hexagonal AlSr3N3 in P63/m by r²SCAN → vibrational entropy at 50 K 14.7 J/(mol K), vibrational entropy at 100 K 51.8 J/(mol K), vibrational entropy at 200 K 121.8 J/(mol K), vibrational entropy at 298 K 175.0 J/(mol K), vibrational entropy at 600 K 284.9 J/(mol K), vibrational entropy at 1000 K 371.0 J/(mol K)